| compound | symmetry | theory | heat of formation [eV per atom] |
|---|---|---|---|
| LiCu3TiS4 | P-43m | r2SCAN0 | -1.08 |